Computed values

crystal & space group & method & result \\
\hline
Ag$_2$ZnPbTe$_4$ & #82 & GAM & unit-cell volume 587.7 Å³; number of atoms in the cell 16 \\
In$_3$AlN$_3$P & #156 & DFT (PBEsol) & unit-cell volume (Z = 1) 129.9 Å³ \\